First-principles data

Within MACE-MPA-0 (machine-learned potential), Sc₆YBiO₁₂ in R-3 is found to have an incompressibility of 141 GPa.
Within r2SCAN+rVV10, SnSb₂Se₅ in P1 is found to have an incompressibility of 12 GPa.
Within r²SCAN, In₂V₂O₇ in Fd-3m is found to have an incompressibility of 213 GPa.
V₅CrMn₄ in P4/mmm was studied in r²SCAN, where its incompressibility equals 98 GPa.
LiP₅ in Pna2₁ was studied in r²SCAN, where its incompressibility equals 40 GPa.
CdInAlSe₄ in I-4 was studied in r²SCAN, where its incompressibility equals 34 GPa.
zinc tetracyanidoborate in P-3m1 was studied in r2SCAN+rVV10, where its incompressibility equals 22 GPa.
Within PET-OMat-S (machine-learned potential), V₂Co in Fmmm (remark: doubtful: it relaxed to a cell whose proportions differ from the given one's by over 8%) is found to have an incompressibility of 190 GPa.
Er₂MoO₅ in P4₂/m was studied in r²SCAN, where its incompressibility equals 175 GPa.
Within r²SCAN, Mn6Ga5 in P63/mmc is found to have an incompressibility of 83 GPa.
Within r²SCAN, HfZrN₂ in P4/mmm is found to have an incompressibility of 274 GPa.
GePdNi₂Si₂ in P4mm was studied in HSE06, where its incompressibility equals 152 GPa.
Ta₆MoRh in Cmmm was studied in HSE06, where its incompressibility equals 227 GPa.
CsVS2 in C2/c was studied in PBEsol, where its incompressibility equals 20 GPa.
RbSc₁₉Zr₄O₄ in P-6m2 was studied in r²SCAN, where its incompressibility equals 74 GPa.
HfNi₄Pd in F-43m was studied in r²SCAN, where its incompressibility equals 209 GPa.